[r²SCAN] monoclinic Sc4Ti2N3S3 (C2/c, #15): energy above the convex hull = 90 meV per atom, cohesion energy = 6.05 eV/atom, N(E_F) = 0.28 per eV per atom, unenhanced Sommerfeld coefficient γ = 8.0 mJ/(mol K²), mass per unit volume = 4.23 g/cc
[r²SCAN] Ni5CuAl4 (P4/mmm): energy above the convex hull = 18 meV per atom, cohesion energy = 4.70 eV/atom, N(E_F) = 0.40 per eV per atom, unenhanced Sommerfeld coefficient γ = 9.5 mJ/(mol K²), mass per unit volume = 6.69 g/cc